First-principles data

With PET-OMat-S (machine-learned potential), we obtain for B20 PtAl (P213) a volume per atom of 14.8 Å3/atom.